DFT results

With SevenNet-0 (machine-learned potential), we obtain for CoVCrSi [#216] a unit cell volume (Z = 4) of 186.5 Å³.

With PET-OMat-S (machine-learned potential), we obtain for InRh$_2$Pu$_2$ [#127] a unit cell volume of 210.7 Å³ and a number of atoms in the cell of 10.

Calculations on Pb$_3$CuZr$_5$ [#193] with GGA-PBEsol yield a unit cell volume (Z = 2) of 390.2 Å³ and a volume per atom of 21.68 Å³.

With GGA-PBE, we obtain for Bi$_4$YLaLi$_6$ [#10] a unit cell volume of 284.6 Å³, a number of atoms in the cell of 12 and a volume per atom of 23.72 Å³.